Q: What does DFT (r2SCAN) give for the (111) surface of gamma′-Fe4N in Pm-3m (ending in half a plane of N over 4 Fe)?
A: The surface energy is 2.1 J/m².

Task: estimate the DFT (r2SCAN) result for NbRu2Zn in P4/mmm.
Answer: unscreened plasma energy of free electrons 4.87 eV, least unscreened plasma energy over polarisations 4.39 eV, lowest plasmon 16.90 eV, sunlight absorbed by an opaque piece 42 %, daylight through a 10 nm film 9 % and width of hyperbolic range 0.00 eV

Task: estimate the hybrid DFT (HSE06) result for Li₉Mg₂ZnO₃ in P3̄m1.
Answer: density of states within about 0.4 eV of the Fermi level 0.351 states/eV per atom

Task: estimate the DFT (r2SCAN) result for NiPdPtCu in P4mm.
Answer: states at Fermi level with spin-orbit coupling 0.77 per eV per atom

Task: estimate the HSE06 + SOC result for electrons in SrZnAsF in P4/nmm.
Answer: highest power factor over relaxation time (300 K) 4.1 ×10¹⁰ W/(m K² s), highest power factor over relaxation time (600 K) 10 ×10¹⁰ W/(m K² s) and highest power factor over relaxation time (900 K) 23 ×10¹⁰ W/(m K² s)

Task: estimate the r2SCAN with HSE06 band edges result for interstitial Mg in ordered MgSe₀.₅S₀.₅ in R3̄m (in the growth that favours it most) (remark: further charges may be stable).
Answer: formation energy with Fermi level at valence band top (charge +2) -1.11 eV and formation energy with Fermi level at valence band top (charge +1) 1.59 eV

Q: What does DFT (r2SCAN) give for RhSi₄P₄ in P1?
A: The mean Bader basin volume (Rh) is 18.3 Å³, the mean Bader basin volume (Si) is 10.5 Å³ and the mean Bader basin volume (P) is 23.1 Å³.

Task: estimate the DFT (r2SCAN) result for Ca3UP4 in P2/c.
Answer: distance to the next valence band 0.00 eV

Task: estimate the DFT-PBEsol result for ordered Mg₀.₄Cd₀.₆S₀.₆Te₀.₄ in R3m (+1.6% uniaxial strain along [11-20], other dimensions held) (remark: without LO-TO splitting).
Answer: highest zone-center phonon 356 cm⁻¹

Task: estimate the DFT-PBEsol result for a (101)-oriented HfCoGe₂ surface in P4/nmm (10.4 Å film).
Answer: surface energy 1.8 J/m²

Task: estimate the DFT (r2SCAN) result for a (001)-oriented Ba₅Ag₂ surface in C2/c (BaAg-terminated, with Ba beneath).
Answer: tensile surface stress averaged over directions 0.3 N/m

Task: estimate the DFT-PBEsol result for a (110)-oriented RhNbO₄ surface in I4₁md (11.9 Å film).
Answer: surface ionization energy 6.4 eV

Task: estimate the r2SCAN+rVV10 shifted to the HSE06 gap result for Ca3GeTe4 in Pmn21.
Answer: calculated onset above band gap 0.00 eV, onset of direct absorption at 10 per μm 2.47 eV, direct absorption at 589 nm 4.7 per μm and efficiency of an ideal solar cell 0.5 μm thick by direct absorption 21.9 %

Q: What does r2SCAN+rVV10 give for cubic NaBr(100) with a cubic Pd₁₃Te₃(100) overlayer (remark: this method failed a lab check: work of separation)?
A: The work of separation is 0.647 J/m².

Task: estimate the DFT (r2SCAN) result for Ni₆CdSb in Fm3̄m.
Answer: mean energy of a set of vacancies 1.00 eV

Q: What does r2SCAN+rVV10 give for rock-salt NaI(100) with a bcc Ta(100) overlayer (remark: this method failed a lab check: work of separation)?
A: The work of separation is 0.47 J/m².